First-principles data

orthorhombic magnesium silicon phosphide (MgSiP₂) in Pna2₁; r²SCAN (remark: signs depend on the cell's orientation); piezoelectric constant e15 -0.18 C/m2; piezoelectric constant e24 -0.08 C/m2; piezoelectric constant e31 -0.17 C/m2; piezoelectric constant e32 -0.21 C/m2; piezoelectric constant e33 0.36 C/m2
cubic Ba₂TiSnO₆ in Fm3̄m, vacancy on the Sn sublattice (V_Sn), defect formation energy minimized over growth conditions; r2SCAN with HSE06 band edges; E_form (E_F at midgap) 0.92 eV
orthorhombic Y₂Zn₃Al in Fmmm; r²SCAN; partial DOS of Y 4d states at E_F per eV and Y atom 1.09; partial DOS of Zn 3d states at E_F per eV and Zn atom 0.016; partial DOS of Al 3p states at E_F per eV and Al atom 0.32
monoclinic Au₇Sn₂C in C2/m; r²SCAN; heat of formation 0.04 eV/atom
rock-salt RbBr in Fm-3m, on the r2SCAN+rVV10 structure; QSGW with the vertex; calculated band-gap energy 7.63 eV; vs experiment: band gap 7.7 eV (single crystal)
orthorhombic La₂PdSn₄ in Amm2; r²SCAN; optical absorption per unit volume of a small spherical particle in water between 400 and 700 nm 15 μm²/μm³; optical absorption per unit volume of a small spherical particle in water between 700 and 1350 nm 5.6 μm²/μm³
tetragonal La₃HfPd₁₂ in P4/mmm; r²SCAN; density of states at the Fermi level with spin-orbit coupling 0.21 per eV per atom
monoclinic Al₂SSeTe in Cm; evGW0@r2SCAN; calculated band-gap energy 2.72 eV
Immm RbO(001) on I4/mmm K2MgH4(001); r2SCAN+rVV10 with HSE06 band edges; VBO (RbO relative to K₂MgH₄) 2.35 eV; CBO (RbO relative to K₂MgH₄) 1.24 eV
trigonal LaIr₂O₆ in P3̄1m; r²SCAN; E_coh (SOC) 5.43 eV/atom
rhombohedral ordered Hf₀.₅Zr₀.₅Cu₃ in R3̄; r²SCAN; volume per atom 14.2 Å3/atom
orthorhombic silver(II) fluoride (AgF₂) in Immm; r2SCAN+rVV10; VB1–VB2 splitting in the spin channel of the VBM 0.09 eV